Calculations on WTeO5 (P21) with r2SCAN, static, by perturbation theory yield a static powder SHG coefficient of 10.42 pm/V and a static SHG coefficient d for parallel polarizations in the optimal direction of 16.75 pm/V.
With r2SCAN, static, by perturbation theory, we obtain for NbMoO5(OH) (P21) a static powder SHG coefficient of 8.30 pm/V and a static SHG coefficient d for parallel polarizations in the optimal direction of 13.19 pm/V.
With r2SCAN, static, by perturbation theory, we obtain for KCd(NO2)3 (R3) a static powder SHG coefficient of 4.96 pm/V and a static SHG coefficient d for parallel polarizations in the optimal direction of 7.64 pm/V.
Calculations on RbSCN (Ima2) with r2SCAN, static, by perturbation theory yield a static powder SHG coefficient of 1.51 pm/V and a static SHG coefficient d for parallel polarizations in the optimal direction of 2.64 pm/V.